Q: What does SevenNet-l3i5 (machine-learned potential) give for Ta5Sb (space group P-62m, no. 189)?
A: The unit cell volume (Z = 1) is 113.2 Å³ and the volume per atom is 18.86 Å³.

Q: What does GGA-PBEsol give for PtCu3 (space group C2/m)?
A: The unit cell volume (Z = 2) is 99.21 Å³.

Task: estimate the GGA-PBEsol result for perovskite PrScO3.
Answer: unit cell volume (20 atoms) 258.6 Å³ and volume per atom 12.93 Å³

Q: What does SCAN give for Sc2MoS (space group R-3m)?
A: The unit cell volume (hexagonal axes, Z = 3) is 223.2 Å³.

Task: estimate the GGA-PBEsol result for Ba2CeSnO6 (space group P4/mmm, no. 123).
Answer: unit cell volume (Z = 1) 156.7 Å³

Task: estimate the PBE+D3(BJ) result for α-cristobalite SiO2 (space group P4_12_12, no. 92).
Answer: unit cell volume 165.9 Å³, number of formula units Z 4 and volume per atom 13.82 Å³

Q: What does GGA-PBEsol give for Pb2O3 (space group P2_1/c, no. 14)?
A: The unit cell volume (20 atoms) is 308.6 Å³.

Task: estimate the BLYP result for Sr2(VO)3(SeO3)5 (space group Pnma, no. 62).
Answer: unit cell volume (112 atoms) 1794 Å³